Computed values

| Formula | Space group | Method | Result |
|---|---|---|---|
| ScInN2 | P3m1, trigonal | PET-OMat-S (machine-learned potential) | unit cell volume (4 atoms) 61.14 Å³; volume per atom 15.29 Å³ |
| Sc4Ru | I4/m, tetragonal | PET-MAD-S 1.6 (machine-learned potential) | unit cell volume (10 atoms) 216.3 Å³ |
| CaLaNiCu | Amm2, orthorhombic | r2SCAN | unit cell volume (8 atoms) 185.9 Å³; volume per atom 23.24 Å³ |
| Zr3Rh2Sn3 | P-62m, hexagonal | r2SCAN | unit cell volume (8 atoms) 161.4 Å³ |